Simulation summary

K₂AuCl₃ (space group #164) / PBE+D3 / unit cell volume (6 atoms) 166.8 Å³
MgAuCu₂ (space group #139) / DFT-PBEsol / unit cell volume 113.3 Å³ / number of formula units Z 2
LiCuGa2Te4 (space group I-4) / r2SCAN+rVV10 / unit cell volume 447.4 Å³ / number of atoms in the cell 16
Sr₃Mg₂Li₂As₄ (space group #164) / DFT-r2SCAN / unit cell volume (Z = 1) 267.2 Å³ / volume per atom 24.29 Å³
SrCaPd₄ (space group #216) / DFT-r2SCAN / unit cell volume 468.5 Å³ / number of formula units Z 4
In₃AsSb₂ (space group #119) / DFT-r2SCAN / unit cell volume 395.2 Å³ / number of atoms in the cell 12
Rb₂O₃(ClO₄) (space group #44) / DFT-r2SCAN / unit cell volume (Z = 2) 334.4 Å³
TaNb3P4 (space group Pmm2) / DFT-PBEsol / unit cell volume 124.3 Å³ / number of formula units Z 1
GdCrB4 (space group Pbam) / DFT-r2SCAN / unit cell volume 240.2 Å³ / number of formula units Z 4
chalcopyrite silver gallium telluride / BEEF-vdW / unit cell volume (16 atoms) 522.6 Å³ / volume per atom 32.66 Å³
Cs2AgAlCl6 (space group Fm-3m) / DFT-r2SCAN / unit cell volume (40 atoms) 1072 Å³
magnesium aluminate (space group #160) / PET-OMat-S (machine-learned potential) / unit cell volume (hexagonal axes, Z = 24) 1636 Å³